Crystal	Symmetry	Case	Functional	Remark	Result	experimental value
WFeNi2	I4/mmm	-	r2SCAN+SOC	-	magnetocrystalline anisotropy constant 8.35 MJ/m³; magnetocrystalline anisotropy (MCA) 2.5 meV per magnetic atom; μ₀H_K 49 T; magnetic hardness parameter 7.63; theoretical maximum energy product 36 kJ/m³; spin-only saturation magnetization μ₀M_s 0.42 T	-
cubic hafnium(IV) nitride	I-43d	-2.4% uniaxial deformation along [111]	HSE06	-	computed bandgap energy 1.95 eV	unstrained Hf3N4 (cubic Th3P4 type, I-43d): band gap 1.8 eV (nearly direct; spectroscopy combined with theory, soft X-ray spectroscopy)
orthorhombic holmium aluminate	-	-	r2SCAN	-	volumetric mass density 7.92 g/cm^3; ΔE vs. competing phases -6 meV per atom	-
Y2ZrGa9	P4/mmm	-	r2SCAN	-	shear modulus 39.2 GPa; Young's modulus of elasticity 102 GPa; Poisson's ratio ν 0.29; volumetric mass density 6.74 g/cm^3; bulk modulus of elasticity 82.1 GPa; elastic anisotropy index Aᵁ 0.07	-
YNbRh2Sb2	Pmn21	-	r2SCAN	-	Y 4d PDOS per atom integrated over occupied states 2.2; centroid of the occupied Y 4d PDOS (E_VBM = 0) -2.30 eV; Nb 4d PDOS per atom integrated over occupied states 4.1; centroid of the occupied Nb 4d PDOS (E_VBM = 0) -2.48 eV; Rh 4d PDOS per atom integrated over occupied states 8.4; centroid of the occupied Rh 4d PDOS (E_VBM = 0) -2.82 eV	-
orthorhombic CsPbBr3	Pnma	-	r2SCAN-L	-	ΔEf -1.58 eV atom⁻¹	-
ordered Mg1.5Zn0.5Pt	Cmmm	-	r2SCAN	-	L* 90; CIELAB red-green coordinate a* 2; CIELAB b* 5; C*ab 5	-
Ag2HgGeSeS3	Cm	vacant Se site (VSe)	DD-RSH-CAM	further charges may be stable	trap level Et − Ev (2+/0) 0.84 eV; trap depth Ec − Et (2+/0) 0.49 eV	-
AsIO5	Cc	-	r2SCAN	-	electron effective mass at 2° from [10−1] 0.40 m0; effective mass of electrons along the crystallographic b axis 0.94 m0; electron effective mass at 4° from [101] 2.5 m0	-
K2SiO2(NH2)2	P21/c	-	r2SCAN	-	maximum phonon frequency 3518 1/cm; first moment of the normalized phonon density of states 864 1/cm; Debye temperature θD from the average phonon frequency 1657 K; widest gap in the phonon density of states 1687 1/cm; E_ZPE 160.6 meV per atom; cV(298 K) 0.917 J g⁻¹ K⁻¹	-
Ga0.17Te0.5S0.33 glass	-	-	r2SCAN+rVV10	a learned potential made the glass; the alloy has partly unmixed	specific mass 4.76 g/cm^3	-
Na2PuZrTe4	P2/m	-	r2SCAN+rVV10	-	plasma energy 1.39 eV; rms Fermi velocity ⟨v_F²⟩^(1/2) 2.17 ×10⁵ m/s; ρ·λ 60.2 ×10⁻¹⁶ Ω m²; lowest plasma frequency ωp 0.11 eV; maximum plasma frequency 1.74 eV; ρ0λ along the best axis 37.1 ×10⁻¹⁶ Ω m²	-
zinc-blende indium(III) phosphide	-	Mg at the In position (MgIn)	DD-RSH-CAM	-	trap level Et − Ev (0/-) 0.04 eV; trap depth Ec − Et (0/-) 1.41 eV	InP (F-43m): defect level above the valence band 41 meV (for Mg, shallow acceptor)
Ba2CaMnV2F14	C2/c	-	HSE06	-	computed smallest direct gap 3.60 eV	-
Ca3Ni8In4	P63mc	-	r2SCAN	-	ΔEf -0.27 eV atom⁻¹	-
AuRhSnS3	Cmcm	-	r2SCAN	-	computed bandgap energy 0.00 eV	-